Computed values

Within r2SCAN+rVV10, Fd-3m Lu2Sn2O7(110) on I-42d CuAlS2(110) is found to have a work of separation of 1.24 J/m², a shortest distance across of 1.72 Å and an interface dipole of -1.27 eV. Within DFT-r2SCAN, Sn4As3 in No. 166 is found to have an electron phonon coupling lambda of 0.48, a three lowest branches share of lambda of 14 %, a superconducting temperature of 0.68 K, a superconducting temperature anisotropic of 0.76 K, a superconducting temperature by McMillan's formula of 0.79 K and a superconducting temperature by Allen and Dynes formula of 0.81 K. When Sn4As3 (R-3m) is measured, the superconducting temperature is 1.2 K (laitakarite type). Within r2SCAN with HSE06 band edges, a W_{Nb} center in Sr2GaNbO6 in No. 87 (remark: further charges may be stable) is found to have a unpaired electrons (charge +1) of 0.00, a unpaired electrons (charge 0) of 1 and a unpaired electrons (charge -1) of 2. BaSrTi2O6 in Fm-3m was studied in rev-vdW-DF2, where its volume equals 12 Å³/atom.